Calculated properties

1. γ-CuBr (space group F-43m): r2SCAN enthalpy of formation -0.33 eV/atom [lab value: formation enthalpy -0.544 eV/atom (cubic)]
2. Pa₃MnBa₄O₁₂ (space group Im3̄m): r2SCAN enthalpy of formation -3.35 eV/atom
3. ZrRbF₅ (space group P1̄): PBE0 enthalpy of formation -3.71 eV/atom
4. InTeBr (space group P2₁/c): r²SCAN+rVV10 enthalpy of formation -0.69 eV/atom
5. CuCoRuTi (space group Pmmm): MACE-MPA-0 (machine-learned potential) (remark: doubtful: it relaxed to a cell whose proportions differ from the given one's by over 8%) enthalpy of formation -0.21 eV/atom
6. hexagonal Y₂O₂S: HSE06 enthalpy of formation -3.38 eV/atom
7. Al₃CuO₆ (space group Pc): r2SCAN enthalpy of formation -2.60 eV/atom
8. BaAl2AgGe (space group I4mm): vdW-DF-C09 (remark: doubtful: it includes the strain energy of another functional's geometry) enthalpy of formation -0.44 eV/atom
9. Au₃Sm₁₀As₈O₁₀ (space group I4/m): r2SCAN enthalpy of formation -2.45 eV/atom
10. 2H-NiBaO₃ (space group P6₃/mmc): r²SCAN+rVV10 enthalpy of formation -2.03 eV/atom
11. Zn₂SrSb₂ (space group P3̄m1): r²SCAN+rVV10 enthalpy of formation -0.59 eV/atom
12. Ag₂Te₃ (space group Fdd2): r²SCAN+rVV10 enthalpy of formation 0.06 eV/atom
13. Ca2CuInS4 (space group I-42m): vdW-DF enthalpy of formation -1.37 eV/atom
14. Mn₂Y₂Te₅ (space group P3̄): r²SCAN+rVV10 enthalpy of formation -1.15 eV/atom
15. Bi₂Rb (space group Fd3̄m): r²SCAN+rVV10 enthalpy of formation -0.38 eV/atom
16. AlFe₆Ti₅ (space group Immm): r2SCAN enthalpy of formation -0.25 eV/atom
17. YSi₂TaS₈ (space group I4̄m2): r2SCAN enthalpy of formation -1.05 eV/atom
18. Ga₃PAs₂ (space group C2/c): r2SCAN (remark: doubtful: it includes the strain energy of another functional's geometry) enthalpy of formation -0.03 eV/atom
19. MoAl5 (space group R-3c): r2SCAN enthalpy of formation -0.26 eV/atom
20. YSe₂ (space group P4₂/mnm): PBEsol enthalpy of formation -1.21 eV/atom
21. HgCl (space group I4/mmm): vdW-DF2 enthalpy of formation -0.59 eV/atom [lab value: formation enthalpy -264.2 kJ/mol for Hg2Cl2, or -0.6846 eV/atom (298 K)]
22. 1T-CrTe2 (space group P-3m1), sheet, 1 layer: r²SCAN+rVV10 (remark: doubtful: it includes the strain energy of another functional's geometry) enthalpy of formation -0.24 eV/atom
23. TiHoGe (space group P4/nmm): r2SCAN (remark: doubtful) enthalpy of formation -0.87 eV/atom
24. PuFr₂I₆ (space group Fm3̄m): r²SCAN+rVV10 enthalpy of formation -1.45 eV/atom